Simulation summary

Pm-3m NdCd(110) on Pnma SrTa2O6(001) by r2SCAN+rVV10 → shortest distance across the interface 2.41 Å, interfacial dipole 0.39 eV
BaAg2SiTe3S (Cm, No. 8), electrons as charge carriers by HSE06 + spin-orbit coupling → maximum PF/τ at 300 K 5.1 ×10¹⁰ W/(m K² s), maximum PF/τ at 600 K 16 ×10¹⁰ W/(m K² s), maximum PF/τ at 900 K 28 ×10¹⁰ W/(m K² s)
ScCrTeO6 (P-31c, No. 163) by r2SCAN+U → net magnetic moment μ 0.0 μB/atom
Ba3Al6Si2O16 (C2, No. 5), (11-1) surface by r²SCAN (remark: perhaps lowered by a distortion) → E_surf 1.5 J/m²
LuAgP2S6 (P-31c, No. 163) by r2SCAN+rVV10 → E_above_hull 0.0 meV/atom, E_coh 4.15 eV atom⁻¹, ρ 4.07 g/cm^3
ScSbSe3 (R3m, No. 160) by r2SCAN+rVV10 → static dielectric constant 39
BaTaSe3 (P6_3/mmc, No. 194) by r2SCAN+rVV10 → bandgap calculated with spin–orbit coupling (SOC) 0.00 eV
La4Rh3 on SiGe(001) by r2SCAN with HSE06 band edges (remark: this method failed its lab check) → electron barrier height 0.33 eV, hole barrier height 0.71 eV